Calculated properties

Compound; Method; Result
P21/m ZrTe3(001) on P-3m1 SrMg2Sb2(0001); r2SCAN+rVV10; "shortest distance across the interface 2.91 Å; interfacial dipole 0.806 eV"
CoPt(100) (P4/mmm) on top of NaAlF4(010) (Cmcm); r2SCAN+rVV10; "shortest distance across the interface 2.40 Å; interfacial dipole 1.83 eV"
LaS(100) (Fm-3m) on top of Cu2WS4(001) (I-42m), coincidence cell 2; r2SCAN+rVV10; "shortest distance across the interface 2.88 Å; interfacial dipole -2.32 eV"
BeS(111)B (F-43m) on top of Si(111) (Fd-3m), coincidence cell 3; r2SCAN+rVV10; shortest distance across the interface 2.10 Å
LiPb(01-12) (R-3m) on top of AgCd2GaS4(100) (Pmn2_1); r2SCAN+rVV10; "shortest distance across the interface 2.39 Å; interfacial dipole -0.80 eV"
Pd(111) (Fm-3m) on top of Ta3N5(001) (Cmcm); r2SCAN+rVV10; "shortest distance across the interface 2.05 Å; interfacial dipole 1.44 eV"
TaB(001) (Cmcm) on top of Ag2GeO3(011) (P2_12_12_1); r2SCAN+rVV10; "shortest distance across the interface 1.97 Å; interfacial dipole -1.11 eV"
Ru(10-10) (P6_3/mmc) on top of ZnTe(110) (F-43m); r2SCAN+rVV10; "shortest distance across the interface 2.50 Å; interfacial dipole 0.742 eV"
I-42m Cu2HgGeS4(001) on R-3c LaAlO3(01-12); r2SCAN+rVV10; shortest distance across the interface 1.88 Å
Ta2Se3(10-1) (P2_1/m) on top of AlGaN2(010) (Pmc2_1) [wurtzite (10-10)]; r2SCAN+rVV10; "shortest distance across the interface 2.83 Å; interfacial dipole -0.163 eV"
Ar(111) (Fm-3m) on top of SrTa4O11(11-20) (P6_322); r2SCAN+rVV10; shortest distance across the interface 3.13 Å
Pm-3m NdHg(100) on Pm-3m BaZrO3(100); r2SCAN+rVV10; "shortest distance across the interface 2.58 Å; interfacial dipole 1.27 eV"
Pnnm FeAs2(101) on Fd-3m CoCr2O4(100); r2SCAN+rVV10; "shortest distance across the interface 1.85 Å; interfacial dipole -0.78 eV"
Fm-3m Pd(110) on F-43m BAs(110); r2SCAN+rVV10; "shortest distance across the interface 2.07 Å; interfacial dipole -0.280 eV"
NbN(10-10) (P-6m2) on top of Ga2O3(100) (C2/m); r2SCAN+rVV10; "shortest distance across the interface 1.96 Å; interfacial dipole 0.49 eV"
AuSn(10-10) (P6_3/mmc) on top of SrTiO3(100) (Pm-3m), coincidence cell 2; r2SCAN+rVV10; "shortest distance across the interface 2.11 Å; interfacial dipole 2.60 eV"
LaBi(100) (Fm-3m) on top of Cu2ZnSnS4(100) (I-4); r2SCAN+rVV10; "shortest distance across the interface 2.67 Å; interfacial dipole -0.84 eV"
NbP(001) (I4_1md) on top of Ag2O3(010) (Fdd2); r2SCAN+rVV10; shortest distance across the interface 1.82 Å
PtSi(101) (Pnma) on top of Cu2S(100) (P4_32_12); r2SCAN+rVV10; "shortest distance across the interface 2.26 Å; interfacial dipole -0.11 eV"
PtTe(0001) (R-3m) on top of YOF(0001) (R-3m); r2SCAN+rVV10; "shortest distance across the interface 3.40 Å; interfacial dipole -0.21 eV"
NbN(10-11) (P-6m2) on top of MnPS3(001) (C2/m); r2SCAN+rVV10; "shortest distance across the interface 2.39 Å; interfacial dipole -1.15 eV"
TaAs(001) (I4_1md) on top of PdS2(001) (Pbca); r2SCAN+rVV10; "shortest distance across the interface 2.35 Å; interfacial dipole -0.648 eV"
Pd3S(111) (Cmcm) on top of CdS(100) (F-43m); r2SCAN+rVV10; "shortest distance across the interface 2.32 Å; interfacial dipole 0.09 eV"
P-6m2 WC(10-10) on P42/mnm GeO2(100); r2SCAN+rVV10; "shortest distance across the interface 2.10 Å; interfacial dipole -1.85 eV"
I4/mmm TaNi2(001) on R3m BaTiO3(11-20); r2SCAN+rVV10; "shortest distance across the interface 1.78 Å; interfacial dipole 1.55 eV"
VRh3(110) (Pm-3m) on top of Y3TaO7(100) (C222_1), coincidence cell 2; r2SCAN+rVV10; "shortest distance across the interface 1.85 Å; interfacial dipole 1.74 eV"
Ni2Si(001) (Pnma) on top of BiTaO4(010) (Pnna); r2SCAN+rVV10; "shortest distance across the interface 1.63 Å; interfacial dipole 1.75 eV"
Hf5Al3N(0001) (P6_3/mcm) on top of PrNbO4(22-1) (C2/c); r2SCAN+rVV10; "shortest distance across the interface 1.96 Å; interfacial dipole -0.07 eV"
P-3m1 Zr5Te6(10-11) on Fm-3m LaP(100); r2SCAN+rVV10; "shortest distance across the interface 2.65 Å; interfacial dipole 0.620 eV"
Mo2B(001) (I4/mcm) on top of YScO3(100) (Pnma); r2SCAN+rVV10; "shortest distance across the interface 2.16 Å; interfacial dipole 2.49 eV"
Mo2N(001) (I4_1/amd) on top of NbP(001) (I4_1md); r2SCAN+rVV10; shortest distance across the interface 2.25 Å
ThP(100) (Fm-3m) on top of LaYO3(100) (Pnma); r2SCAN+rVV10; "shortest distance across the interface 2.21 Å; interfacial dipole 0.53 eV"